monoclinic Ru2YCaSi4 [Pm, #6]
functional: r2SCAN meta-GGA
average interband ε₂ between 800 and 2500 nm: 22

NiGeP3 [Cc]
functional: r2SCAN meta-GGA
average interband ε₂ between 800 and 2500 nm: 23

monoclinic Au6ZrMg [C2/m, #12]
functional: r2SCAN meta-GGA
average interband ε₂ between 800 and 2500 nm: 43

orthorhombic IrRhY2Ge2 [Pmc21, #26]
functional: r2SCAN meta-GGA
average interband ε₂ between 800 and 2500 nm: 25

orthorhombic Cu5Pt6B [Immm, #71]
functional: r2SCAN meta-GGA
average interband ε₂ between 800 and 2500 nm: 39

YScPt2Ga4 [Amm2]
functional: r2SCAN meta-GGA
average interband ε₂ between 800 and 2500 nm: 25

tetragonal AlPd6Te [P4/mmm, #123]
functional: r2SCAN meta-GGA
average interband ε₂ between 800 and 2500 nm: 39

tetragonal ZnRh3La2P4 [P-4m2, #115]
functional: r2SCAN meta-GGA
average interband ε₂ between 800 and 2500 nm: 23

Pd8Sb2Te [C2/m]
functional: r2SCAN meta-GGA
average interband ε₂ between 800 and 2500 nm: 43

Mg3Zn2As4 [C2/m]
functional: r2SCAN meta-GGA
average interband ε₂ between 800 and 2500 nm: 2.7

tetragonal Co2SmB2 [I4/mmm, #139]
functional: r2SCAN meta-GGA
average interband ε₂ between 800 and 2500 nm: 23

Pt9InGa2 [P4/mmm]
functional: r2SCAN meta-GGA
average interband ε₂ between 800 and 2500 nm: 25

tetragonal IrRu4Nb4 [I4/mmm, #139]
functional: r2SCAN meta-GGA
average interband ε₂ between 800 and 2500 nm: 52

tetragonal Al5PtY [P4/mmm, #123]
functional: r2SCAN meta-GGA
average interband ε₂ between 800 and 2500 nm: 19

hexagonal Co2SrSi [P63/mmc, #194]
functional: r2SCAN meta-GGA
average interband ε₂ between 800 and 2500 nm: 11

orthorhombic Zn5La2Ge3 [Ibam, #72]
functional: r2SCAN meta-GGA
average interband ε₂ between 800 and 2500 nm: 40

monoclinic Sc4SiTe2Se [P2/m, #10]
functional: r2SCAN meta-GGA
average interband ε₂ between 800 and 2500 nm: 7.9

orthorhombic Ir3Ni [Cmmm, #65]
functional: r2SCAN meta-GGA
average interband ε₂ between 800 and 2500 nm: 73

triclinic Al11W4 [P-1, #2]
functional: r2SCAN meta-GGA
average interband ε₂ between 800 and 2500 nm: 18

orthorhombic PdIrGe2 [Pmn21, #31]
functional: r2SCAN meta-GGA
average interband ε₂ between 800 and 2500 nm: 16

tetragonal GaZn3La [I4mm, #107]
functional: r2SCAN meta-GGA
average interband ε₂ between 800 and 2500 nm: 27

Ca3NiPt8 [R-3m]
functional: r2SCAN meta-GGA
average interband ε₂ between 800 and 2500 nm: 49

monoclinic yttrium dicarbide (YC2) [C2/m, #12]
functional: r2SCAN meta-GGA
average interband ε₂ between 800 and 2500 nm: 21

Ti2Zn2GaAl [P-6m2]
functional: r2SCAN meta-GGA
average interband ε₂ between 800 and 2500 nm: 29